Simulation summary

Pb7STe6 (P-1), point defect In_Pb (site 4 of 4), 1 of 14 replaced; r²SCAN; energy of substitution: 0.61 eV